Crystal  Symmetry  Theory  Result
V3Zn6Al2Ga  C2/m  GGA-PBEsol  cell volume V 324.8 Å³; number of formula units Z 2
ZrVSb  I4/mmm  PET-OMAD-S (machine-learned potential)  volume of the conventional unit cell 225.0 Å³; number of atoms in the cell 12